junction between PbHf0.75Sn0.25O3 and PbZr0.5Hf0.5O3, strained to BaZrO3 (001) by a dielectric-dependent hybrid + spin-orbit coupling (remark: this method failed a lab check: barrier for electrons) -> electron barrier from the first layer into the second -0.011 eV
Al2(SeO4)3 (aluminum selenate) (R-3) by r²SCAN -> elastic constant (C15) 2.7 GPa
ZnN6 (P21/c) by rev-vdW-DF2 (remark: doubtful) -> electron effective mass 5.68 m_e
CsNa2CeCl6 (R3) by MACE-MPA-0 (machine-learned potential) -> volume 32.4 Å³/atom
Sn3Ge5 (Cm), biaxially strained by +1% in the (001) plane by r²SCAN -> lowest optical phonon at the zone centre (negative if imaginary) 43.84 cm⁻¹
Y3Ge2 (R-3), (0001)-oriented surface by PBEsol -> work function 3.11 eV
La2Cu7Ga3 (P2/m) by r²SCAN -> calculated band gap 0.00 eV
RbVO2(HPO4) (Pbca) by r²SCAN -> electrons per atom (filled shells, P 3p) 1.1, band centre from the valence band top (filled shells, P 3p) -4.85 eV, electrons per atom (filled shells, O 2p) 4.9, band centre from the valence band top (filled shells, O 2p) -2.36 eV
Ta5Nb7 (Cmmm) by r²SCAN -> colour CIELAB (L*) 74, colour CIELAB (a*) 3, colour CIELAB (b*) -3, colour CIELAB (C*) 4
LuWO4Cl (P-1), electron transport by r²SCAN + spin-orbit coupling -> Seebeck coefficient at 900 K (doping 1e+18 per cm³) -733 μV/K, Seebeck coefficient at 900 K (doping 1e+19 per cm³) -534 μV/K, Seebeck coefficient at 900 K (doping 1e+20 per cm³) -338 μV/K, Seebeck coefficient at 900 K (doping 1e+21 per cm³) -158 μV/K
Cu10Te4S13 (Cm), antimony replacing tellurium, under growth conditions most conducive to the defect, on the 2a site at (0.21, 0, 0.53) by r²SCAN with HSE06 band edges -> formation energy with Fermi level in mid gap 0.19 eV
K3AlO3 (C2/m), cadmium replacing aluminum, 1 in every 4 substituted by HSE06 -> calculated widest gap near the Fermi level 2.414 eV, calculated gap between filled and empty levels 1.526 eV, net spin moment of the cell 1 μB, largest spin moment on one atom 0.474 μB
C10H10Br4MnN2 (C2/c) by r²SCAN+rVV10 -> electrons per atom (filled shells, N 2p) 2.9, band centre from the valence band top (filled shells, N 2p) -7.79 eV, electrons per atom (filled shells, H 1s) 0.6, band centre from the valence band top (filled shells, H 1s) -7.49 eV, electrons per atom (filled shells, Mn 3d) 5.3, band centre from the valence band top (filled shells, Mn 3d) -2.12 eV
C14H14Cl2Zr (C2/c) by r²SCAN+rVV10 -> volume 10.5 Å³/atom
Sc6RhIr5 (Cmmm) by r²SCAN -> width of hyperbolic range 0.00 eV, mean interband ε2 from 800 to 2500 nm 60
Cs2CdZn2O4 (C2/m) by r²SCAN -> mean Bader charge (Cs) 0.82 e, mean Bader charge (Cd) 1.17 e, mean Bader charge (Zn) 1.19 e, mean Bader charge (O) -1.30 e
DyNiSn (Pnma) by r²SCAN -> colour CIELAB (L*) 72, colour CIELAB (a*) 3, colour CIELAB (b*) 1, colour CIELAB (C*) 4
ZnSO4 (zinc sulfate) (Cmcm), (112)-oriented surface, top layer O, then O by r²SCAN -> surface energy 0.48 J/m2
Cs4RbF5 (I4/m) by r²SCAN -> quadrupole coupling size (Rb) 8.03 MHz, highest NQR line (Rb) 4.02 MHz
Ba3TiO5 (I4/mcm) by G₀W₀@r²SCAN -> calculated band gap by G0W0 4.74 eV
CuAlSi (F-43m) by r²SCAN -> absorption of a small sphere in water (400 to 700 nm) 4.5 μm²/μm³, absorption of a small sphere in water (700 to 1350 nm) 8.2 μm²/μm³
In2AlAs3 (I-4m2), arsenic-on-aluminum antisite defect, at the defect's most favorable μ limit by r²SCAN+rVV10 with HSE06 band edges -> formation energy with Fermi level at valence band top (charge +2) 0.60 eV, formation energy with Fermi level at valence band top (charge +1) 0.70 eV, formation energy with Fermi level at valence band top (charge 0) 1.22 eV, formation energy with Fermi level at valence band top (charge -1) 2.80 eV
ferroelectric orthorhombic hafnium oxide, pair made of titanium replacing hafnium and a hydrogen interstitial by r²SCAN -> transition level above valence band (+2/+1) -0.16 eV, transition level above valence band (+1/0) 2.98 eV, transition level above valence band (0/-2) 3.49 eV, transition level above valence band (-2/-3) 4.41 eV
MgBeC (P63/mmc), (0001)-oriented surface by r²SCAN -> surface energy 1.54 J/m2